Computed values

| Crystal | Space group | Theory | Remark | Magnetic moment [μB per formula unit] |
|---|---|---|---|---|
| La3Fe6Si2Ge | C2/m | DFT-LDA | another spin order may be lower | 9.24 |
| NaAgBi2S4 | R-3m | r2SCAN meta-GGA | - | 0.00 |
| PdTi2Se4 | C2/m, monoclinic | r²SCAN+rVV10 | - | 0.00 |
| MnPtZn2 | Fm-3m, cubic | r2SCAN meta-GGA | - | 3.90 |